Formula & Space group & System & Theory & Remark & Result \\
\hline
Co$_{3}$CdN(110) surface & Pm$\bar{3}$m & terminated by a half layer of Co over CoCdN & r2SCAN meta-GGA & - & tensile surface stress averaged over directions 1.1 N/m \\
Sc$_{4}$CoPt$_{2}$ & R$\bar{3}$m & - & r2SCAN meta-GGA & metallic, and in good metals electrons carry most of the heat & bulk over shear modulus 2.29; longitudinal sound speed 4.72 km/s; transverse sound speed 2.48 km/s; mean sound speed 2.77 km/s; Debye temperature 310 K; minimum lattice thermal conductivity 0.76 W/(m K) \\
Bi$_{2}$MoO$_{6}$ & P2$_{1}$/c & - & PBE+U & of the electrons alone, at long wavelengths & refractive index 2.32; birefringence 0.0286 \\
Fe3Ge & Pm-3m & (100) surface, ending in FeGe over 2 Fe & r2SCAN meta-GGA & - & work function 4.5 eV \\